Compound & Symmetry & System & Theory & Volume [Å³/atom] \\
\hline
LiAl2SbO6 & R3 & - & DFT-r2SCAN & 9.5 \\
ordered PtTe0.5Se0.5 & R3m, no. 160 & - & r²SCAN+rVV10 & 21.2 \\
BrIrTe & P3m1, no. 156 & - & r²SCAN+rVV10 & 25.7 \\
Hf2ZrAgN & P4/mmm & - & DFT-r2SCAN & 17.3 \\
CuTe4Y5 & I4/m, no. 87 & - & r²SCAN+rVV10 & 28.0 \\
AgCa10Cu & I4/mmm, no. 139 & -2.4% biaxial strain in the (110) plane & DFT-HSE06 & 36.0 \\
Bi8Cu3LiTe2 & P3m1, no. 156 & - & r²SCAN+rVV10 & 29.1 \\
Cs3Na2P3Sn & Cmce, no. 64 & - & r²SCAN+rVV10 & 31.0 \\
O3PuSc & Pnma, no. 62 & - & r²SCAN+U & 12.9 \\
As3Ga3InN & Pm, no. 6 & +1.2% uniaxial strain along [001] & DFT-r2SCAN & 20.8 \\
AlCu2GaSe4 & Aem2, no. 39 & - & DFT-r2SCAN & 21.8 \\
CaPdSi & P21/c, no. 14 & - & DFT-r2SCAN & 19.6 \\